We ran the study of doping limits (r2SCAN, against HSE06's band edges) on CsAgTe (space group P2_13) and found that its p-type pinning level E_pin − E_VBM is -0.17 eV, its E_CBM − E_pin for n-type doping is 0.67 eV and its lesser of the p-type doping limit above E_V and the n-type doping limit below E_C is -0.17 eV.
We ran DFT-r2SCAN on the (10-11) surface of Lu2CoAl3 (space group P63/mmc) (ending in half a plane of Lu over Lu and Al) and found that its work function is 3.5 eV.
We ran DFT-r2SCAN on Ca2PtAu (space group Fm-3m) and found that its Ca-3d N(E_F) per eV per Ca atom is 0.55, its Pt-5d N(E_F) per eV per Pt atom is 0.12 and its Au-5d N(E_F) per eV per Au atom is 0.033.
When BaSnS2 (space group Pnma) is calculated with r2SCAN+rVV10, the m_e* is 0.66 m0.
We ran r2SCAN shifted to the HSE06 gap on Cs3NaAg2H6 (space group P-3m1) and found that its E_onset (direct absorption, α = 1/μm) is 3.16 eV, its theoretical offset of the absorption onset above the band gap is 0.34 eV, its E_onset (direct absorption, α = 10/μm) is 3.87 eV, its absorption coefficient at 589 nm from direct transitions is 0.00 per μm and its maximum theoretical PV efficiency for a 0.5-micrometer-thick absorber (direct absorption only) is 2.7 %.
When Zr3AgZn2 (space group P4/mmm) is calculated with DFT-r2SCAN, the ⟨V_Bader⟩(Zr) is 16.9 Å^3, the ⟨V_Bader⟩(Ag) is 23.1 Å^3 and the ⟨V_Bader⟩(Zn) is 19.8 Å^3.
When K2CrO4 (Pnma) is measured, the formation enthalpy is -1404 kJ/mol (298 K). We ran DFT-PBE on beta-K2CrO4 and found that its heat of formation is -2.0 eV atom⁻¹.
When LaPrH2Cl4 (space group P-6m2) is calculated with r2SCAN+rVV10 (remark: 4f levels left out), the E_above_hull is 7 meV/atom and the mass density is 3.95 g/cc.